MgAg6In2 (space group P42/mnm)
functional: r2SCAN
heat of formation: -0.1 eV/atom

Sb2Te3 (space group No. 62)
functional: r2SCAN+D3(BJ)
heat of formation: -0.1 eV/atom
experiment: Sb2Te3 (rhombohedral, R-3m): formation enthalpy -56.5 kJ/mol, or -0.117 eV/atom (298 K)

WMoRu4Ir2 (space group No. 38)
functional: PBEsol
heat of formation: -0.2 eV/atom

La3PtGe2 (space group No. 62)
functional: r2SCAN
heat of formation: -1.1 eV/atom